With DFT (PBE), we obtain for SiTaC2 in #166 a conventional cell volume (hexagonal axes) of 118.7 Å³ and a number of atoms in the cell of 12.

Calculations on VTi3Zr2N8 in #8 with r2SCAN meta-GGA yield a conventional cell volume (Z = 2) of 285.4 Å³.

Calculations on Ba3Sr4O7 in Immm with r2SCAN meta-GGA yield a conventional cell volume (Z = 2) of 531.4 Å³.

Calculations on Ru5Zr2ScSi2 in #127 with r2SCAN meta-GGA yield a conventional cell volume of 311.4 Å³, a number of atoms in the cell of 20 and a volume per atom of 15.57 Å³.